Ca4Au3Sn (R-3m)
functional: r2SCAN
ΔE_hull: 22 meV per atom
energy of cohesion: 3.54 eV atom⁻¹
electronic density of states at the Fermi level N(EF): 0.35 per eV per atom
band-structure Sommerfeld coefficient γ_band: 6.56 mJ/(mol K²)
density ρ: 7.33 g cm⁻³
SOC-corrected formation energy: -0.804 eV atom⁻¹

Mg3Pt2Sn2 (P63/mmc)
functional: r2SCAN
ΔE_hull: 68 meV per atom
energy of cohesion: 3.89 eV atom⁻¹
electronic density of states at the Fermi level N(EF): 0.29 per eV per atom
band-structure Sommerfeld coefficient γ_band: 4.83 mJ/(mol K²)
density ρ: 8.28 g cm⁻³
SOC-corrected formation energy: -0.584 eV atom⁻¹

SrAu4Sn12 (Im-3)
functional: r2SCAN
ΔE_hull: 15 meV per atom
energy of cohesion: 3.40 eV atom⁻¹
electronic density of states at the Fermi level N(EF): 0.35 per eV per atom
band-structure Sommerfeld coefficient γ_band: 14.1 mJ/(mol K²)
density ρ: 8.52 g cm⁻³
SOC-corrected formation energy: -0.206 eV atom⁻¹

CaRhSn (P4/nmm)
functional: r2SCAN+rVV10
ΔE_hull: 21 meV per atom
energy of cohesion: 4.57 eV atom⁻¹
electronic density of states at the Fermi level N(EF): 0.55 per eV per atom
band-structure Sommerfeld coefficient γ_band: 3.90 mJ/(mol K²)
density ρ: 6.33 g cm⁻³
SOC-corrected formation energy: -0.732 eV atom⁻¹

LaRhPdSb2 (P4/nmm)
functional: r2SCAN
ΔE_hull: 0.0 meV per atom
energy of cohesion: 4.70 eV atom⁻¹
electronic density of states at the Fermi level N(EF): 0.40 per eV per atom
band-structure Sommerfeld coefficient γ_band: 4.70 mJ/(mol K²)
density ρ: 8.82 g cm⁻³
SOC-corrected formation energy: -0.985 eV atom⁻¹

Ca3Ni8Ga (R3m)
functional: r2SCAN
ΔE_hull: 67 meV per atom
energy of cohesion: 4.00 eV atom⁻¹
electronic density of states at the Fermi level N(EF): 0.55 per eV per atom
band-structure Sommerfeld coefficient γ_band: 15.7 mJ/(mol K²)
density ρ: 6.43 g cm⁻³

ZrTaZn6 (P4/mmm)
functional: r2SCAN
ΔE_hull: 49 meV per atom
energy of cohesion: 3.00 eV atom⁻¹
electronic density of states at the Fermi level N(EF): 0.46 per eV per atom
band-structure Sommerfeld coefficient γ_band: 8.56 mJ/(mol K²)
density ρ: 8.89 g cm⁻³
SOC-corrected formation energy: -0.187 eV atom⁻¹

CuMn4AlSe8 (F-43m)
functional: r2SCAN
ΔE_hull: 24 meV per atom
energy of cohesion: 3.66 eV atom⁻¹
electronic density of states at the Fermi level N(EF): 0.39 per eV per atom
band-structure Sommerfeld coefficient γ_band: 12.9 mJ/(mol K²)
density ρ: 5.25 g cm⁻³

CeNi4Al (Cmmm)
functional: r2SCAN
ΔE_hull: 0.0 meV per atom
energy of cohesion: 4.82 eV atom⁻¹
electronic density of states at the Fermi level N(EF): 1.00 per eV per atom
band-structure Sommerfeld coefficient γ_band: 14.10 mJ/(mol K²)
density ρ: 7.92 g cm⁻³

Ti2Ta8Ir (C2/m)
functional: r2SCAN
ΔE_hull: 80 meV per atom
energy of cohesion: 7.43 eV atom⁻¹
electronic density of states at the Fermi level N(EF): 1.10 per eV per atom
band-structure Sommerfeld coefficient γ_band: 28.5 mJ/(mol K²)
density ρ: 15.12 g cm⁻³
SOC-corrected formation energy: -0.154 eV atom⁻¹

LaRh2Ga5 (Immm)
functional: r2SCAN
ΔE_hull: 44 meV per atom
energy of cohesion: 4.33 eV atom⁻¹
electronic density of states at the Fermi level N(EF): 0.39 per eV per atom
band-structure Sommerfeld coefficient γ_band: 7.36 mJ/(mol K²)
density ρ: 7.91 g cm⁻³

Ta5Nb6Mo (Cmmm)
functional: r2SCAN
ΔE_hull: 29 meV per atom
energy of cohesion: 7.02 eV atom⁻¹
electronic density of states at the Fermi level N(EF): 1.24 per eV per atom
band-structure Sommerfeld coefficient γ_band: 35.2 mJ/(mol K²)
density ρ: 12.1 g cm⁻³
SOC-corrected formation energy: -0.017 eV atom⁻¹

CaRuSi3 (I4mm)
functional: r2SCAN
ΔE_hull: 92 meV per atom
energy of cohesion: 4.97 eV atom⁻¹
electronic density of states at the Fermi level N(EF): 0.39 per eV per atom
band-structure Sommerfeld coefficient γ_band: 4.55 mJ/(mol K²)
density ρ: 4.36 g cm⁻³

Sc5HfP6 (C2/m)
functional: r2SCAN
ΔE_hull: 0.0 meV per atom
energy of cohesion: 5.58 eV atom⁻¹
electronic density of states at the Fermi level N(EF): 0.17 per eV per atom
band-structure Sommerfeld coefficient γ_band: 4.7 mJ/(mol K²)
density ρ: 4.39 g cm⁻³
SOC-corrected formation energy: -1.675 eV atom⁻¹

CoNi2ZnN (P4/mmm)
functional: r2SCAN
ΔE_hull: 0.0 meV per atom
energy of cohesion: 4.20 eV atom⁻¹
electronic density of states at the Fermi level N(EF): 0.35 per eV per atom
band-structure Sommerfeld coefficient γ_band: 4.15 mJ/(mol K²)
density ρ: 8.19 g cm⁻³

CaPt5Ge2 (Immm)
functional: r2SCAN
ΔE_hull: 13 meV per atom
energy of cohesion: 5.45 eV atom⁻¹
electronic density of states at the Fermi level N(EF): 0.31 per eV per atom
band-structure Sommerfeld coefficient γ_band: 5.92 mJ/(mol K²)
density ρ: 13.96 g cm⁻³
SOC-corrected formation energy: -0.637 eV atom⁻¹